First-principles data

| crystal | symmetry | system | functional | remark | top zone-centre optical mode [cm⁻¹] |
|---|---|---|---|---|---|
| In3Al2P2Sb3 | R3m | - | PBEsol | without LO-TO splitting | 402 |
| PNO2F6 | Cmmm | - | rVV10 | without LO-TO splitting | 2320 |
| Ti4WZn3 | P4/mmm | - | PET-OMat-S (machine-learned potential) | without LO-TO splitting | 270 |
| Ba2MnO4 | I4/mmm | - | r²SCAN+U | without LO-TO splitting | 488 |
| NaAuS3 | C2/c | - | PBEsol | without LO-TO splitting | 414 |
| Ag2MgGeSe4 | I-4 | - | r²SCAN+rVV10 | without LO-TO splitting | 287 |
| pyrite-type CdS2 | - | - | r2SCAN | without LO-TO splitting | 498 |
| In2BNP2 | Cm | -0.75% strain applied along the [001] axis | MACE-MPA-0 (machine-learned potential) | without LO-TO splitting | 654 |
| K2InMoF6 | Pmmn | - | r²SCAN+U+rVV10 | has imaginary modes; without LO-TO splitting | 534 |
| Hf2Ni2InBi | I-42d | - | r2SCAN | without LO-TO splitting | 228 |
| MgCdZn2TeSe3 | Cm | strained +2.25% in shear between [010] and [001] | PBEsol | without LO-TO splitting | 292 |
| Ge2O | P-3m1 | - | SevenNet-l3i5 (machine-learned potential) | doubtful: it relaxed to a cell whose proportions differ from the given one's by over 8%; without LO-TO splitting | 313 |